{"formula": "melt-quenched amorphous Si₀.₆₄Y₀.₃Ti₀.₀₆O₁.₈₅", "xc": "DFT (r2SCAN)", "remark": "a learned potential made the glass", "formation energy [eV/atom]": -3.179}
{"formula": "melt-quenched amorphous Sr₀.₄Si₀.₃₈Al₀.₂₂O₁.₄₉", "xc": "DFT (r2SCAN)", "remark": "a learned potential made the glass", "formation energy [eV/atom]": -3.163}